First-principles data

r2SCAN+rVV10 shifted to the HSE06 gap gives Bi2ZrS5 (Cmcm) a theoretical onset above band gap of 0.39 eV, an onset of direct absorption at 10 per μm of 2.39 eV, a direct absorption at 589 nm of 0.16 per μm and an efficiency of an ideal solar cell 0.5 μm thick by direct absorption of 15.4 %.

r2SCAN+rVV10 shifted to the HSE06 gap predicts that the strontium indium uranium selenide SrIn2USe4 (P2/m) has a theoretical onset above band gap of 0.65 eV, an onset of direct absorption at 10 per μm of 2.17 eV, a direct absorption at 589 nm of 6.6 per μm and an efficiency of an ideal solar cell 0.5 μm thick by direct absorption of 15.5 %.

r2SCAN+rVV10 shifted to the HSE06 gap predicts that RhSiTe$_{3}$ (R-3) has a theoretical onset above band gap of 0.56 eV, an onset of direct absorption at 10 per μm of 1.60 eV, a direct absorption at 589 nm of 24 per μm and an efficiency of an ideal solar cell 0.5 μm thick by direct absorption of 16.2 %.

r2SCAN shifted to the HSE06 gap predicts that Ba$_{4}$Cu$_{2}$Sc$_{2}$O$_{9}$ (Fmmm) has a theoretical onset above band gap of 0.08 eV, an onset of direct absorption at 10 per μm of 2.59 eV, a direct absorption at 589 nm of 0.00 per μm and an efficiency of an ideal solar cell 0.5 μm thick by direct absorption of 13.3 %.

r2SCAN+rVV10 shifted to the HSE06 gap predicts that K3Sm2AcTe6 (C2/m) (remark: 4f levels left out) has a theoretical onset above band gap of 0.65 eV, an onset of direct absorption at 10 per μm of 2.91 eV, a direct absorption at 589 nm of 0.00 per μm and an efficiency of an ideal solar cell 0.5 μm thick by direct absorption of 6.2 %.

r2SCAN shifted to the HSE06 gap gives Li$_{4}$Pu$_{3}$SbS$_{8}$ (R-3m) a theoretical onset above band gap of 0.47 eV, an onset of direct absorption at 10 per μm of 2.77 eV, a direct absorption at 589 nm of 0.00 per μm and an efficiency of an ideal solar cell 0.5 μm thick by direct absorption of 11.4 %.

r2SCAN+rVV10 shifted to the HSE06 gap predicts that KAgPuS$_{3}$ (P2$_{1}$/m) has a theoretical onset above band gap of 0.00 eV, an onset of direct absorption at 10 per μm of 1.91 eV, a direct absorption at 589 nm of 13 per μm and an efficiency of an ideal solar cell 0.5 μm thick by direct absorption of 29.6 %.

r2SCAN+rVV10 shifted to the HSE06 gap gives LaMnInSe3 (P21/m) a theoretical onset above band gap of 0.43 eV, an onset of direct absorption at 10 per μm of 2.76 eV, a direct absorption at 589 nm of 0.11 per μm and an efficiency of an ideal solar cell 0.5 μm thick by direct absorption of 13.4 %.